First-principles data

With GGA-PBEsol, we obtain for WPt2 [Immm] (at 8 GPa) a wavenumber of the lowest-lying optical phonon at the Brillouin zone centre (negative if imaginary) of 117.8 cm⁻¹. With r²SCAN, we obtain for the Zr_Ti defect in Ti2WAl [Fm-3m] (substituted fraction x = 1/16) a substitutional energy of 0.5 eV. With LDA, we obtain for In2SnP [P63/mmc] (remark: doubtful: it includes the strain energy of another functional's geometry) an E_f of 0.0 eV/atom. Calculations on AgC2N3 [Pnma] (at 6 gigapascals) with GGA-PBEsol yield a CBM effective mass of 0.63 m_e.